Q: What does r²SCAN give for Ba$_{3}$Au$_{4}$Sn$_{2}$ in C2/m?
A: The net spin magnetic moment including spin–orbit interaction is 0.44 μB per formula unit.

Task: estimate the r²SCAN result for CsNa4Hg3F12 in Im-3.
Answer: net spin magnetic moment including spin–orbit interaction 0.31 μB per formula unit

Q: What does r²SCAN give for Ba$_{7}$Pt$_{3}$ in P6$_{3}$mc?
A: The net spin magnetic moment including spin–orbit interaction is 0.34 μB per formula unit.

Q: What does r²SCAN give for HfTi$_{4}$Se$_{8}$ in R$\bar{3}$m?
A: The net spin magnetic moment including spin–orbit interaction is 1.11 μB per formula unit.

Task: estimate the r²SCAN result for Sc6IrTe2 in P-62m.
Answer: net spin magnetic moment including spin–orbit interaction 0.88 μB per formula unit

Task: estimate the r2SCAN+rVV10 result for Y$_{2}$Te in Pnma.
Answer: net spin magnetic moment including spin–orbit interaction 0.20 μB per formula unit

Q: What does r²SCAN give for HfCoIn in P-62m?
A: The net spin magnetic moment including spin–orbit interaction is 0.29 μB per formula unit.

Task: estimate the r²SCAN result for La$_{10}$In$_{3}$Sn$_{3}$ in P$\bar{6}$2m.
Answer: net spin magnetic moment including spin–orbit interaction 4.68 μB per formula unit